Computed values

Within r2SCAN+rVV10, BaSe2S (#113) is found to have a dν/dP of the highest-wavenumber mode of 2.1 cm-1/GPa, a mode gamma of the highest-energy phonon of 0.22, a lowest mode Grüneisen parameter γi, excluding modes below 50 cm-1 of 0.1 and a bulk modulus B of 37 GPa.